Mn1 Rh1 Ru1 Sb1 in F-43m, cubic was studied in r2SCAN, where its D(E_F) with spin-orbit interaction equals 0.36 per eV per atom.
V2Au in C2/m was studied in r2SCAN, where its D(E_F) with spin-orbit interaction equals 0.85 per eV per atom.
Within r2SCAN, Al9 Mg1 Pt2 in I4_1/amd, tetragonal is found to have a D(E_F) with spin-orbit interaction of 0.25 per eV per atom and a binding energy per atom relative to free atoms (SOC included) of 4.09 eV atom⁻¹.
Within r²SCAN+rVV10, Mn1 S4 Ta1 in C2/m, monoclinic is found to have a D(E_F) with spin-orbit interaction of 0.29 per eV per atom and a binding energy per atom relative to free atoms (SOC included) of 4.91 eV atom⁻¹.
Co4 Pt3 in I4/mmm, tetragonal was studied in r2SCAN, where its D(E_F) with spin-orbit interaction equals 0.79 per eV per atom and its binding energy per atom relative to free atoms (SOC included) equals 4.90 eV atom⁻¹.
EuAuSn in Imm2 was studied in r2SCAN, where its D(E_F) with spin-orbit interaction equals 0.91 per eV per atom.
Ge3 In6 Ir5 La7 in P-6, hexagonal was studied in r2SCAN, where its D(E_F) with spin-orbit interaction equals 0.74 per eV per atom.
Within r2SCAN, Cu2 Hf3 Zn9 in Immm, orthorhombic is found to have a D(E_F) with spin-orbit interaction of 0.42 per eV per atom and a binding energy per atom relative to free atoms (SOC included) of 3.00 eV atom⁻¹.
Within r2SCAN, Ni1 O6 Pt2 in P-31m, trigonal is found to have a D(E_F) with spin-orbit interaction of 0.54 per eV per atom and a binding energy per atom relative to free atoms (SOC included) of 4.17 eV atom⁻¹.
Pd4CuSb in Cmmm was studied in r2SCAN, where its D(E_F) with spin-orbit interaction equals 0.41 per eV per atom.
SrIr2Al2 in P4/nmm was studied in r2SCAN, where its D(E_F) with spin-orbit interaction equals 0.31 per eV per atom.
Hf2NiAsP in P63/mmc was studied in r2SCAN, where its D(E_F) with spin-orbit interaction equals 0.16 per eV per atom.
Within r2SCAN, Hf3 P8 Zr4 in C2/m, monoclinic is found to have a D(E_F) with spin-orbit interaction of 0.36 per eV per atom and a binding energy per atom relative to free atoms (SOC included) of 5.87 eV atom⁻¹.
Cu1 Ta1 Te2 in P2_1/m, monoclinic was studied in r2SCAN, where its D(E_F) with spin-orbit interaction equals 0.30 per eV per atom.
Within r2SCAN, Au3 Mn2 Pd2 in C2/m, monoclinic is found to have a D(E_F) with spin-orbit interaction of 0.28 per eV per atom.
Ir1 Ni3 Si4 Y2 in P-4m2, tetragonal was studied in r2SCAN, where its D(E_F) with spin-orbit interaction equals 0.43 per eV per atom and its binding energy per atom relative to free atoms (SOC included) equals 5.63 eV atom⁻¹.